{"compound": "Sb2Se2S", "space_group": "R-3m", "system": "hole-type charge carriers", "method": "HSE06 with spin–orbit coupling", "peak τ-scaled power factor σS²/τ at 300 K [×10¹⁰ W/(m K² s)]": 19, "peak τ-scaled power factor σS²/τ at 600 K [×10¹⁰ W/(m K² s)]": 46}
{"compound": "Fe3AuAl4", "space_group": "P4/mmm", "method": "DFT (r2SCAN)", "interband contribution to ε2 at 0.5 eV": 31, "interband contribution to ε2 at 0.75 eV": 23, "interband contribution to ε2 at 1 eV": 22, "interband contribution to ε2 at 1.25 eV": 21, "interband contribution to ε2 at 1.5 eV": 23, "interband contribution to ε2 at 2 eV": 18}
{"compound": "Pb2MgI6", "space_group": "C2/m", "method": "r²SCAN+rVV10", "formation enthalpy [eV atom⁻¹]": -0.9}
{"compound": "ZnTiF6 (zinc hexafluorotitanate)", "space_group": "R-3", "method": "r²SCAN with HSE06 band edges", "remark": "only lower bounds", "p-type pinning energy E_pin(p) − E_VBM [eV]": 0.99}
{"compound": "Bi3SbS4F4", "space_group": "Pm", "method": "DD-RSH-CAM", "calculated band-gap energy [eV]": 2.5}
{"compound": "CuCrHfS4", "space_group": "P2_1/m", "method": "DFT (r2SCAN)", "mean Cu Bader volume [Å3]": 14.0, "mean Cr Bader volume [Å3]": 9.9, "mean Hf Bader volume [Å3]": 12.0, "mean S Bader volume [Å3]": 25.0}
{"compound": "Hf2Pd2GaSb", "space_group": "I-42d", "method": "DFT (r2SCAN)", "in-plane (ab) hole effective mass [m₀]": 0.69, "c-axis hole effective mass [m₀]": 0.71}
{"compound": "Sb2Te2Se", "space_group": "R3m", "method": "r²SCAN+rVV10 and r²SCAN", "αe": 0.254, "Eb (electron polaron) [meV]": 4.1, "polaron mass for electrons [m₀]": 0.12, "Fröhlich polaron coupling constant for holes": 0.373, "hole polaron stabilization energy [meV]": 6.1, "hole polaron effective mass [m₀]": 0.28}
{"compound": "Li8Cu5O10", "space_group": "Cm", "method": "DFT (r2SCAN)", "Cu–O nearest-neighbor distance [angstrom]": 1.83, "Li–O nearest-neighbor distance [angstrom]": 1.89}
{"compound": "LiPrO2", "space_group": "P2_1/c", "system": "Zr at the Pr position (ZrPr)", "method": "DD-RSH-CAM", "remark": "further charges may be stable; 4f levels left out", "(+/0) CTL above the VBM [eV]": 5.26, "(+/0) CTL below the CBM [eV]": 0.97, "(0/-) CTL above the VBM [eV]": 5.45, "(0/-) CTL below the CBM [eV]": 0.79}
{"compound": "AgZn2AlSe4", "space_group": "I-42m", "method": "DFT (r2SCAN)", "valence-band separation Ev1 − Ev2 [eV]": 0.04}
{"compound": "Y4ZnInO", "space_group": "Cmcm", "method": "DFT (r2SCAN)", "interband contribution to ε2 at 3 eV": 7.1, "interband contribution to ε2 at 5 eV": 4.7}
{"compound": "Hg2Be5S7", "space_group": "I-4m2", "method": "DFT (PBEsol)", "volume per atom [A^3/atom]": 17}
{"compound": "CaMgGa", "space_group": "Pmmn", "method": "DFT (r2SCAN)", "mean Ca Bader volume [Å3]": 16.4, "mean Mg Bader volume [Å3]": 8.9, "mean Ga Bader volume [Å3]": 48.5}
{"compound": "Ti2Te3(100) surface", "space_group": "C2/m", "system": "6.0 Å thick layer", "method": "DFT (LDA)", "remark": "doubtful: it includes the strain energy of another functional's geometry", "surface formation energy [J m-2]": 0.3}
{"compound": "epsilon-AuSn2", "system": "Cu in dilute solid solution", "method": "DFT (r2SCAN)", "remark": "it replaces Au; with a chemical potential of -0.29 eV for the replaced atom", "enthalpy of solution from the pure element [eV]": 0.41}